compound & space group & system & method & remark & result \\
\hline
sodium tin sulfide (Na$_2$Sn$_2$S$_3$) & Cm & - & r2SCAN+rVV10 & - & E above hull 10 meV/atom; E$_{coh}$ 3.53 eV per atom; crystal density 3.56 g/cm^3; SOC-corrected formation energy -0.888 eV per atom \\
barium osmium phosphide (BaOs$_2$P$_2$) & I4/mmm & (101) facet, P-terminated, with Os beneath & r2SCAN meta-GGA & - & Δz of surface P (positive away from the slab center) -0.01 Å \\
tin selenide (SnSe$_2$) & Fd$\bar{3}$m & - & rVV10 & doubtful & k at 589 nm 0.892 \\
TiSiO$_4$ (111) & F$\bar{4}$3m & terminated by a half layer of O, with Si beneath and, on the other side, terminated by a half layer of O, with Ti beneath & r2SCAN meta-GGA & - & average surface energy 1.37 J/m2; average of the principal surface stresses (mean of both faces, tension positive) -0.1 N/m \\
sodium zirconium fluoride (Na$_2$ZrF$_6$) & P$\bar{6}$2m & - & HSE03 & - & calculated band gap 8.7 eV \\
LiInRh4O8 & F-43m & holes & r2SCAN with spin–orbit coupling & The undoped crystal's own electrons and holes change the coefficient by 10 μV/K or more up to 10¹⁸ per cm³ at 600 K and up to 10²⁰ at 900 K, and the second set's often at heavier doping and lower temperature too. Those values, of which some even have their sign reversed, hang on the gap, and on giving electrons and holes the same relaxation time. r2SCAN usually makes a gap too narrow. HSE06 gives these bands a gap of 2.36 eV & maximum S²σ/τ at room temperature 23 ×10¹⁰ W/(m K² s); maximum S²σ/τ at 600 K 29 ×10¹⁰ W/(m K² s); maximum S²σ/τ at 900 K 27 ×10¹⁰ W/(m K² s) \\
potassium mercury neptunium oxide (K$_4$HgNp$_3$O$_{12}$) & Im$\bar{3}$m & - & r2SCAN+U & - & formation energy per atom -2.5 eV per atom \\
film of tetragonal CuAlTe$_2$(001) on tetragonal CdSnP$_2$(100), coincidence cell 2 & - & - & r2SCAN+rVV10 & - & W$_{sep}$ 2.14 J/m2; minimum distance across the interface 2.22 Å \\
CaLa2Te4 & I-42d & - & r2SCAN+rVV10 & - & shear modulus 26 GPa; tensile modulus 66 GPa \\
BaCo2Ga5 & Immm & - & r2SCAN meta-GGA & - & cell volume per atom 19 Å³/atom \\
RbLaMo2O8 & P4/nnc & neutral Mo vacancy, 24-atom cell, from the pure elements & AM05 & doubtful: it includes the strain energy of another functional's geometry & defect formation energy 11.4 eV \\
film of cubic Ti$_3$AlN(100) on cubic TiC(100) & - & - & r2SCAN+rVV10 & - & W$_{sep}$ 2.88 J/m2; minimum interfacial distance 2.06 Å; interfacial contact potential -0.415 eV \\